crystal & space group & functional & result \\
\hline
MgSbAsO6 & P-31c & r2SCAN meta-GGA & Cv (T = 50 K) 13.5 J/(mol K); Cv (T = 100 K) 47.7 J/(mol K); Cv (T = 200 K) 114.3 J/(mol K); Cv (T = 298 K) 155.7 J/(mol K); Cv (T = 600 K) 202.5 J/(mol K); Cv (T = 1000 K) 216.0 J/(mol K) \\
CoTa2O6 & P42/mnm & harmonic phonons (r2SCAN, with PBEsol+U's Born charges) & r2SCAN first phonon gap ω_top/ω_bottom (no gap = 1) 1.01; r2SCAN ZPE 66.8 meV atom⁻¹; S_vib(298 K, r2SCAN) 179.1 J/(mol K); harmonic heat capacity CV at 298 K (r2SCAN) 171.0 J/(mol K) \\
rhombohedral Cr4LaSe8 & R-3m, rhombohedral & r2SCAN meta-GGA & entropy of lattice vibrations at 50 K 57 J/(mol K); entropy of lattice vibrations at 100 K 168 J/(mol K); entropy of lattice vibrations at 200 K 346 J/(mol K); entropy of lattice vibrations at 298 K 465 J/(mol K); entropy of lattice vibrations at 600 K 686 J/(mol K); entropy of lattice vibrations at 1000 K 850 J/(mol K) \\
monoclinic Ag3NiP2O8 & C2/m, monoclinic & r2SCAN+U & ΔE_hull 21 meV atom⁻¹; DOS at the Fermi level 0.26 per eV per atom; unrenormalised electronic heat capacity coefficient 8.7 mJ/(mol K²); ρ 5.81 g/cm^3 \\
orthorhombic In2Zr5Si2 & Cmce, orthorhombic & r2SCAN meta-GGA & ΔE_hull 65 meV atom⁻¹; cohesive energy Ec 5.38 eV atom⁻¹; DOS at the Fermi level 0.54 per eV per atom; unrenormalised electronic heat capacity coefficient 11.52 mJ/(mol K²); ρ 6.56 g/cm^3 \\
spinel Sc2MnSe4 & - & r2SCAN meta-GGA & Cv (T = 50 K) 53.9 J/(mol K); Cv (T = 100 K) 114.1 J/(mol K); Cv (T = 200 K) 154.7 J/(mol K); Cv (T = 298 K) 165.2 J/(mol K); Cv (T = 600 K) 172.2 J/(mol K); Cv (T = 1000 K) 173.6 J/(mol K) \\
cubic CmIr2 & Fd-3m, cubic & r2SCAN meta-GGA & ΔE_hull 0.0 meV atom⁻¹; cohesive energy Ec 6.78 eV atom⁻¹; DOS at the Fermi level 0.45 per eV per atom; unrenormalised electronic heat capacity coefficient 1.29 ×10⁻⁴ k_B/K per atom; ρ 19.18 g/cm^3; total magnetization 6.99 μB per formula unit \\
orthorhombic SnYbLi2O4 & Imm2, orthorhombic & r2SCAN meta-GGA & ΔE_hull 164 meV atom⁻¹; cohesive energy Ec 4.74 eV atom⁻¹; DOS at the Fermi level 0.44 per eV per atom; unrenormalised electronic heat capacity coefficient 8.32 mJ/(mol K²); ρ 6.67 g/cm^3; heat of formation with spin-orbit effects included -2.272 eV atom⁻¹ \\